Task: estimate the r2SCAN+rVV10 result for C10H4Cl8N2Zn (P42nm).
Answer: field gradient Vzz (Zn) -3.44 ×10²¹ V/m², field gradient's asymmetry (Zn) 0.62, quadrupole coupling size (Zn) 10.1 MHz, highest NQR line (Zn) 2.86 MHz, field gradient Vzz (N) -6.09 ×10²¹ V/m² and field gradient's asymmetry (N) 0.02

Q: What does r2SCAN+U give for La4Ni3O8 (I4/mmm) (at 300 K)?
A: The lattice thermal conductivity (a) is 5.8 W/(m K), the lattice thermal conductivity (b) is 5.8 W/(m K) and the lattice thermal conductivity (c) is 3.1 W/(m K).

Task: estimate the PET-OMat-S (machine-learned potential) result for trigonal K$_2$AgCoH$_6$ (P-3m1, no. 164).
Answer: bulk modulus 28 GPa

Q: What does r2SCAN meta-GGA give for Zr3SnO8 (P2)?
A: The density is 5.85 g/cm³, the energy above competing phases is 46 meV/atom and the cohesive energy is 6.82 eV/atom.

Q: What does r2SCAN meta-GGA give for tetragonal V$_4$Cr$_3$Pt (P4/mmm, no. 123)?
A: The unscreened plasma energy of free electrons is 3.26 eV, the least unscreened plasma energy over polarisations is 3.19 eV, the lowest plasmon is 14.17 eV, the sunlight absorbed by an opaque piece is 41 %, the daylight through a 10 nm film is 14 % and the width of hyperbolic range is 0.00 eV.

Q: What does r2SCAN+rVV10 give for monoclinic TlCaVO$_4$ (P2$_1$/m, no. 11)?
A: The hole mass (at 16° from c) is 0.95 m_e, the hole mass (at 16° from the normal to the bc plane) is 1.5 m_e and the hole mass (along b) is 2.7 m_e.

Q: What does r2SCAN meta-GGA give for tetragonal Pt$_6$SnBi (P4/mmm, no. 123)?
A: The permittivity at 633 nm (ε1) is 12 and the permittivity at 633 nm (ε2) is 36.

Task: estimate the PBE0 result for monoclinic Gd(NO$_3$)(OH)$_2$ (P2$_1$, no. 4).
Answer: lattice constant a 6.406 Å, lattice constant b 3.736 Å, lattice constant c 7.809 Å and cell angle β 95.94 degrees

Task: estimate the r2SCAN meta-GGA result for tetragonal Y$_4$MgAg$_5$ (P4/mmm, no. 123).
Answer: shear modulus 28.0 GPa, Young's modulus 74.0 GPa, Poisson ratio 0.32, density 6.70 g/cm³, hydrostatic bulk modulus 70.1 GPa and universal anisotropy index 0.21

Task: estimate the r2SCAN meta-GGA result for rhombohedral BaPdCuIn (R3m, no. 160).
Answer: resistivity times mean free path along worst axis 39.6 ×10⁻¹⁶ Ω m²

Q: What does r2SCAN meta-GGA give for Ta migration by the interstitial mechanism in GaP (zinc-blende, charge 0, unpaired electrons: 1) (remark: The search reached its limit of time before it had tried every likely hop, so a lower path is likelier than usual; If the spin changes on the way, to 3 unpaired electrons, the barrier in r2SCAN could be as low as 1.66 eV; If the spin changes on the way, to 3 unpaired electrons, the barrier in HSE06 could be as low as 1.70 eV)?
A: The migration barrier (in all three dimensions) is 1.95 eV.

Q: What does r2SCAN+rVV10 give for rhombohedral CsK$_2$AcI$_6$ (R3, no. 146)?
A: The electrons per atom (filled shells, Cs 5p) is 6.0, the band centre from the valence band top (filled shells, Cs 5p) is -6.96 eV, the electrons per atom (filled shells, K 3p) is 6.0, the band centre from the valence band top (filled shells, K 3p) is -12.31 eV, the electrons per atom (filled shells, Ac 6d) is 1.7 and the electrons per atom (filled shells, Ac 5f) is 0.5.

Task: estimate the HISS result for tetragonal WMnAl (I4mm, no. 107) (remark: without LO-TO splitting).
Answer: top optical phonon 375 cm⁻¹

Task: estimate the r2SCAN with HSE06 band edges result for a $\mathrm{Mg_{La}}$ center in tetragonal LaBiCu$_2$O$_2$Se$_2$ (P4mm, no. 99) (under the most favorable growth conditions for the defect).
Answer: formation energy with Fermi level at valence band top (charge 0) 0.95 eV and formation energy with Fermi level at valence band top (charge -1) 0.96 eV

Task: estimate the r2SCAN+rVV10 result for orthorhombic CsNaPdSb$_2$ (Cmcm, no. 63).
Answer: volume 31.4 Å³ per atom

Task: estimate the r2SCAN meta-GGA result for CaLa5Al3 (P63/mcm).
Answer: interband ε2 (0.5 eV) 54, interband ε2 (0.75 eV) 38, interband ε2 (1 eV) 39, interband ε2 (1.25 eV) 35, interband ε2 (1.5 eV) 31 and interband ε2 (2 eV) 23

Q: What does r2SCAN+rVV10 give for the TbHg(110)/Mo$_3$Si(100) interface, coincidence cell 2?
A: The work of separation is 2.86 J/m², the shortest distance across is 2.66 Å and the contact potential is -0.375 eV.

Task: estimate the r2SCAN meta-GGA result for trigonal Sm$_2$O$_2$Se (P-3m1, no. 164).
Answer: static permittivity 13.5

Task: estimate the r2SCAN meta-GGA result for V2SnC (R-3m).
Answer: sizes of spin moments (with spin-orbit coupling, V) 0.78 μB

Task: estimate the r2SCAN+rVV10 result for C30H24Mo4N6Ni2O14 (P-1).
Answer: hole mass (at 4° from c) 4.3 m_e and hole mass (at 4° from a) 11 m_e

Q: What does r2SCAN meta-GGA give for hexagonal CmHSe (P-6m2, no. 187)?
A: The energy above hull is 0.0 meV/atom, the cohesive energy is 4.44 eV/atom, the density is 10.18 g/cm³, the net moment is 0.00 μB per formula unit and the formation energy with spin-orbit coupling is -1.541 eV/atom.

Task: estimate the r2SCAN meta-GGA result for CdGaAlS4 (I-4).
Answer: volume 22.8 Å³ per atom

Task: estimate the r2SCAN meta-GGA result for orthorhombic K$_2$Rh$_3$S$_4$ (Fmmm, no. 69).
Answer: energy of formation -0.82 eV per atom

Q: What does r2SCAN meta-GGA give for the (0 1 5) facet of orthorhombic Li$_4$La$_3$Pt$_4$ (Immm, no. 71)?
A: The surface energy is 0.87 J/m².